DFT results

AlNi2Ta2 (P4/mbm, no. 127)
functional: r2SCAN meta-GGA
cell volume (Z = 2): 144.2 Å³

Ba3AsPO2Se6 (P3m1, no. 156)
functional: MS1
unit cell volume (13 atoms): 384.1 Å³
volume per atom: 29.55 Å³

GaAuZr (P-6m2, no. 187)
functional: HSEsol
unit cell volume: 108.1 Å³
number of atoms in the cell: 6
volume per atom: 18.01 Å³

Cu2In2TeSeS2 (P1)
functional: PET-OMat-S+D3(BJ) (machine-learned potential)
unit cell volume: 380.0 Å³
number of formula units Z: 2